First-principles data

| compound | method | remark | result |
|---|---|---|---|
| Pnma SrRuO3(010) on Pm-3m HoTl(110) | r2SCAN+rVV10 | - | work of separation (WoS) 4.56 J/m2; shortest interfacial contact distance 2.21 Å; contact potential difference 0.986 eV |
| film of F-43m InSb(110) on Pnma GeSe(100) | r2SCAN+rVV10 | - | work of separation (WoS) 0.296 J/m2; shortest interfacial contact distance 3.12 Å; interface dipole (ID) -0.258 eV |
| film of C2/m MgV₂O₆(001) on Pna2₁ ZnGeN₂(100) | r2SCAN+rVV10 | - | work of separation (WoS) 1.48 J/m2; shortest interfacial contact distance 1.79 Å; interface dipole (ID) -0.80 eV |
| film of I4/mmm TiAl₃(112) on Ia-3 Y₂O₃(110) | r2SCAN+rVV10 | this method failed a lab check: work of separation | work of separation (WoS) 1.19 J/m2 |
| P-62m Pd2Si(11-21) on Fm-3m Cu(110), fit 4 | r2SCAN+rVV10 | - | work of separation (WoS) 3.03 J/m2; shortest interfacial contact distance 2.25 Å; contact potential difference 0.474 eV |
| Pna21 BeSiN2(010) on R-3m B(01-12) | r2SCAN+rVV10 | - | work of separation (WoS) 4.47 J/m2; shortest interfacial contact distance 1.59 Å; interface dipole (ID) -1.22 eV |
| film of P4/nmm TmOI(001) on F-43m InP(100) | r2SCAN+rVV10 | - | work of separation (WoS) 0.232 J/m2; shortest interfacial contact distance 3.54 Å; interface dipole (ID) -0.445 eV |
| film of P-4m2 AlInP₂(001) [zincblende (100)] on Pm-3m KMgF₃(100) | r2SCAN+rVV10 | - | work of separation (WoS) 0.682 J/m2; shortest interfacial contact distance 2.25 Å; interface dipole (ID) -0.0665 eV |